Computed values

TiSn7O16 in Immm by HSE06 => calculated band gap E<sub>g</sub> 3.4 eV
chalcopyrite AgAlSe<sub>2</sub>, valence-band holes by r2SCAN+SOC => maximum PF/τ at room temperature 21 ×10¹⁰ W/(m K² s), maximum PF/τ at 600 K 38 ×10¹⁰ W/(m K² s), maximum PF/τ at 900 K 44 ×10¹⁰ W/(m K² s)
NdSeF in No. 129, evaluated at temperature T = 300 K by r²SCAN => κ<sub>L</sub> ∥ a (within one 100 nm grain) 3.7 W/m-K, b-axis lattice thermal conductivity of a single 100 nm grain 3.7 W/m-K, c-axis lattice thermal conductivity of a single 100 nm grain 3.0 W/m-K
MgBeSn2P4 in I-4 by r²SCAN => 11 component of the elastic stiffness tensor in Voigt notation 103 GPa, 12 component of the elastic stiffness tensor in Voigt notation 52.4 GPa, 13 component of the elastic stiffness tensor in Voigt notation 52.5 GPa, 33 component of the elastic stiffness tensor in Voigt notation 113 GPa, 44 component of the elastic stiffness tensor in Voigt notation 50.8 GPa, 66 component of the elastic stiffness tensor in Voigt notation 50.9 GPa
C11H9CuIN3O in P-1 by r2SCAN+rVV10 => hull distance 297 meV atom⁻¹, atomisation energy per atom 4.96 eV/atom, density 2.13 g/cm³, formation enthalpy with spin-orbit coupling -0.011 eV/atom
TaPt5 in P2/m by GGA-PBEsol => V/N 15 Å3/atom
amorphous Al-O-N (42.9 at.% O and 14.3 at.% N, balance Al), H atom occupying an O site, avg. over sites by HSE06 (remark: this method failed its lab check in oxides; a learned potential made the glass) => (0/+) donor level above the valence band 4.01 eV, (0/+) donor level below the conduction band 0.56 eV, (-/0) acceptor level above the valence band 3.28 eV, (-/0) acceptor level below the conduction band 1.29 eV, (-/+) transition level above the valence band 3.64 eV, (-/+) transition level below the conduction band 0.93 eV
Cs<sub>2</sub>CuVCl<sub>6</sub> in No. 164 by r2SCAN+SOC => magnetic polarization J (spin only) 0.09 T
1T-PtS<sub>2</sub> in No. 164, S vacancy, in the growth regime where the defect forms most readily by r2SCAN+rVV10 with HSE06 band edges => formation energy at the VBM for charge state 0 1.80 eV, formation energy at the VBM for charge state -1 2.62 eV
Y5Bi2 in C2/c by r2SCAN+rVV10 => E<sub>f</sub> -0.6 eV/atom
Mn2FeO6 in P-31m by r2SCAN+U+rVV10 => net magnetic moment μ 0.9 μB per atom
rock-salt MgS in Fm-3m, F on S's site, in the growth that favours it most by r2SCAN with HSE06 band edges => formation energy (E<sub>F</sub> = E<sub>g</sub>/2) 0.29 eV
tetragonal SrZrO<sub>3</sub> in No. 140, La atom occupying a Sr lattice site, in the growth regime where the defect forms most readily by r2SCAN with HSE06 band edges (remark: further charges may be stable; The perfect crystal gains by a distortion that a defect or a carrier set off in another calculation, so it is probably unstable at 0 K, and these numbers are for the undistorted form) => formation energy (E<sub>F</sub> = E<sub>g</sub>/2) -1.81 eV
Mo_Ti substitutional defect at the interface between TiSi(010) and Si(110), 1.59×10¹⁴ atoms/cm² by HSE06 (remark: an idealized interface; the same calculation in r2SCAN failed its lab check) => electron Schottky barrier height 0.41 eV, hole Schottky barrier height 0.74 eV
colquiriite-type LiSrAlF<sub>6</sub>, evaluated at temperature T = 300 K by r²SCAN => median mean free path of heat-carrying phonons 16 nm, median group speed of heat-conducting phonon modes 3.5 km/s, median lifetime of heat-carrying phonons 4.5 ps
hexagonal antiperovskite Ba<sub>3</sub>BiN by r2SCAN+SOC (remark: The undoped crystal's own electrons and holes change the coefficient by 10 μV/K or more up to 10¹⁸ per cm³ at 900 K, and the second set's often at heavier doping and lower temperature too. Those values hang on the gap, and on giving electrons and holes the same relaxation time. r2SCAN usually makes a gap too narrow. HSE06 gives these bands a gap of 0.99 eV) => intrinsic thermopower at 600 K with a scattering rate proportional to the density of states 437 uV/K, intrinsic thermopower at 900 K with a scattering rate proportional to the density of states 306 uV/K
Ba<sub>3</sub>Pt<sub>2</sub>Sb<sub>4</sub> in No. 12 by r2SCAN+rVV10 => ρλ along the worst axis 72.0 ×10⁻¹⁶ Ω m²
GdRuC<sub>2</sub> in No. 63 by r²SCAN => bulk modulus K 176 GPa
NdCrO4Cl in C2/m by r²SCAN (remark: 4f levels left out) => hull distance 0.0 meV atom⁻¹, density 4.03 g/cm³
LiCrHfSe<sub>4</sub> in No. 10 by r²SCAN => maximum spin moment within an atomic sphere 2.93 μB
Mg2CdSeS2 in Cmc21 by r2SCAN+rVV10 and r2SCAN => frequency of the most intense Raman mode 159 cm⁻¹, percent area of the most intense Raman band 22, Raman efficiency of the strongest peak 49 ×10⁻⁹ per cm per sr, Raman efficiency summed over all modes 220 ×10⁻⁹ per cm per sr, orientationally averaged clamped-ion permittivity 4.46
TaNbSi in Fmmm, (110) surface, 8.8 Å film by HSE06 (remark: doubtful: it includes the strain energy of another functional's geometry) => surface formation energy 2.6 J m-2
HfIrSb in No. 216, at the lattice parameters of TiIrSb by SCAN => calculated direct band gap 1.962 eV
SrCoOSe in No. 186, evaluated at temperature T = 600 K by r²SCAN => median group velocity v<sub>g</sub> of the heat carriers in the most thermally resistive direction 1.8 km/s, median relaxation time τ of the heat carriers in the most thermally resistive direction 5.3 ps
La4MnOS6 in P63mc by r²SCAN => bulk modulus K 73 GPa
SmEuCuS<sub>3</sub> in No. 62 by r²SCAN => K/G 1.65, P-wave velocity V<sub>P</sub> 4.28 km/s, shear-wave speed c<sub>s</sub> 2.48 km/s, Debye-averaged speed of sound 2.75 km/s, Debye temperature T<sub>D</sub> 292 K, minimum lattice thermal conductivity 0.66 W/m-K
pyrochlore Lu<sub>2</sub>Sn<sub>2</sub>O<sub>7</sub>, Ce atom occupying a Lu lattice site by r2SCAN with HSE06 band edges (remark: further charges may be stable) => number of unpaired electrons in the +1 charge state 0.00, number of unpaired electrons in the 0 charge state 1
ThTe<sub>2</sub>I<sub>2</sub> in No. 12, evaluated at temperature T = 600 K by r2SCAN+rVV10 => cubic force at classical thermal amplitudes (% of harmonic) 29, 100 × τ<sub>4ph</sub>⁻¹/τ<sub>total</sub>⁻¹ for heat-carrying modes 22, coherence contribution to lattice thermal conductivity in percent 19
GaNbO<sub>4</sub> in No. 82 by r2SCAN+rVV10 => highest phonon frequency ω<sub>max</sub> 1011 cm⁻¹
CoAuSe<sub>2</sub> in No. 166 by r²SCAN => V/N 20 Å3/atom
Mg<sub>2</sub>ZnN<sub>2</sub>(110) surface in No. 139, 8.8 Å thick layer by r2SCAN+D3(BJ)-ATM => surface ionization energy 4.5 eV
Ba<sub>2</sub>CoPtN in No. 123 by r²SCAN => net magnetic moment μ 0.0 μB per atom